Computed values

a-Se63.9Sb23S7.1Si6 / r2SCAN+D3 (remark: a learned potential made the glass; the network and its density may be an artifact of the potential) / ΔEf: -0.163 eV per atom
Ga2Fe6Nb3Zr in No. 156 / r²SCAN / shear modulus μ: 84 GPa / tensile modulus: 214 GPa
Y2CaS4 in No. 62, electron trapped by its own lattice distortion / r²SCAN (remark: no self-trapped carrier was found) / self-trapping energy: 0.00 eV
GaPtBa2 in No. 160 / r2SCAN+rVV10 / computed single-layer band gap: 0.00 eV
La2PI2 in No. 164 / r2SCAN+rVV10 / I-site Vzz: 2.88 ×10²¹ V/m² / I quadrupolar asymmetry parameter ηQ: 0.00 / absolute value of eQV_zz/h at the iodine nucleus: 47.9 MHz / max. NQR freq. (I): 14.4 MHz
MnSiO3 in No. 14, calculated at 600 K / r2SCAN+U / phonon frequency below which 50% of the heat is carried: 66 1/cm / phonon frequency below which 90% of the heat is carried: 493 1/cm
Nb5SrSe8(2 0 -1) surface in No. 12, outermost layer Se, subsurface Se and Nb / r²SCAN / work function: 4.78 eV
ScPb2NaO6 in No. 146 / r²SCAN / number of electrons in occupied 2p states per O atom: 4.9 / centroid of the occupied O 2p PDOS (E_VBM = 0): -1.46 eV
RhCo6Pt in P4/mmm, -1.5% biaxial strain in the (100) plane / MACE-MPA-0 (machine-learned potential) / strain energy: 5.827 meV per atom / ⟨σ∥⟩ (tension positive): -5.256 GPa
1T-GeS2 / optB86b-vdW / calculated density: 3.82 g/cm^3 / energy relative to the most stable decomposition products: 80 meV per atom; vs experiment: GeS2 (phase not stated): density = 2.9 g/cm³
monoclinic ZrO2, N_i diffusion, q=+3 / RPA+ on r2SCAN's orbitals (remark: this method missed its lab check) / barrier height for (1 0 0) in-plane migration: 1.80 eV
film of cubic silver(100) on tetragonal AlInAs2(112) [zincblende (110)], coincidence cell 4 / r2SCAN+rVV10 (remark: this method failed a lab check: work of separation) / work of separation: 1.15 J/m2
SnS2 in No. 166, conduction electrons / r2SCAN + spin-orbit coupling / Seebeck coefficient (1e+18 cm⁻³ doping, 600 K): -638 μV K⁻¹ / Seebeck coefficient (1e+19 cm⁻³ doping, 600 K): -440 μV K⁻¹ / Seebeck coefficient (1e+20 cm⁻³ doping, 600 K): -247 μV K⁻¹ / Seebeck coefficient (1e+21 cm⁻³ doping, 600 K): -89 μV K⁻¹
AgAu3 in No. 25, pressure: 3 GPa / GGA-PBEsol / lowest zone-center optical phonon frequency (negative if imaginary): 49.85 1/cm
Na2SnSe3 in P21/c / r2SCAN+rVV10 / enthalpy of formation: -0.92 eV per atom
S2I in No. 12 / r2SCAN+D3(BJ) / enthalpy of formation: 0.05 eV per atom
LaInPO in R-3m / r²SCAN / slope of Eg versus pressure: 22.4 meV/GPa / computed volumetric deformation potential of the energy gap: -1.83 eV / computed logarithmic volume derivative of the minimum direct bandgap: -5.54 eV / bulk modulus of elasticity: 81.9 GPa
InIrSr2C in No. 123 / r²SCAN / Sr-site Vzz: -10.7 ×10²¹ V/m² / Sr quadrupolar asymmetry parameter ηQ: 0.40 / absolute value of eQV_zz/h at the strontium nucleus: 78.9 MHz / max. NQR freq. (Sr): 13.0 MHz / In-site Vzz: -9.91 ×10²¹ V/m² / In quadrupolar asymmetry parameter ηQ: 0.00
NiAgS4 in No. 13 / r²SCAN / DOS at EF: 0.70 per eV per atom
Y4PSe3 in I4/mmm / r²SCAN / bare intraband plasma frequency ħω_p: 4.99 eV / minimum Drude plasma frequency over polarization directions: 3.13 eV / lowest bulk plasmon energy: 2.20 eV / width of the transparent window on the high-energy side of the plasmon: 0.25 eV / LSPR quality factor −ε′/ε″ (λ = 633 nm): 1.4 / solar energy absorption of an opaque layer: 40 %
Pb2ZnMgAs4 in No. 82 / GGA-PBEsol / average volume per atom: 27.6 Å³ per atom
Y3LuO6 in No. 5 / r²SCAN (remark: signs depend on the cell's orientation) / piezo constant e34: 0.04 C/m² / piezo constant e36: 0.00 C/m²
AuIrRu2La6 in No. 146 / r²SCAN / Fermi-level DOS including spin-orbit effects: 0.49 per eV per atom
Ba5(AsO4)3Cl in P63/m / r²SCAN / number of electrons in occupied 2p states per O atom: 5.1 / centroid of the occupied O 2p PDOS (E_VBM = 0): -1.55 eV / number of electrons in occupied 3p states per Cl atom: 5.8 / centroid of the occupied Cl 3p PDOS (E_VBM = 0): -1.47 eV
BiCs3O3(1 0 0) surface in No. 198 / r²SCAN / surface energy γ: 0.29 J/m2
Fe55B23Ta15Ga7 metallic glass / r²SCAN (remark: a learned potential made the glass) / mass density (ρ): 9.459 g/cm^3 / energy of formation: -0.020 eV per atom
BiI3-type FeCl3(10-17) surface, outermost layer Cl, subsurface Fe, from the bulk band edges / HSE / valence band maximum below the vacuum level: 8.82 eV
SnSi2Te6 in No. 15 / r2SCAN+rVV10 / average volume per atom: 32.3 Å³ per atom
ScCr2AlO6 in R3, -0.8% uniaxial strain along [0001] / GGA-PBEsol / average volume per atom: 9.7 Å³ per atom
Sr2MgReO6 in C2/m, (20-1) surface, ending in half a plane of Mg over SrO2 / r²SCAN / work function: 2.05 eV
PaNi2Cs2S4 in No. 12 / r²SCAN / separation of the two highest valence bands in the VBM spin channel: 0.10 eV
vertical MgPSe3/MoSi2N4 heterostructure of monolayers / r2SCAN+rVV10 with HSE06 band edges (remark: this method failed a lab check: barrier for holes) / valence band offset (MoSi2N4 relative to MgPSe3): 0.595 eV